Crystal & Space group & Functional & Ti-3d N(E$_F$) per eV per Ti atom & Co-3d N(E$_F$) per eV per Co atom & Rh-4d N(E$_F$) per eV per Rh atom & Zn-3d N(E$_F$) per eV per Zn atom \\
\hline
TiCoRh$_4$Zn$_2$ & P4/mmm & r²SCAN & 0.26 & 1.46 & 0.72 & 0.011 \\